Computed values

Calculations on tetragonal Hf3Co2Ir (P4/mmm, tetragonal) with DFT (r2SCAN) yield a volume of 16 Å^3/atom.
Calculations on La2AsSe (R-3m) with r²SCAN+rVV10 yield a volume of 29 Å^3/atom.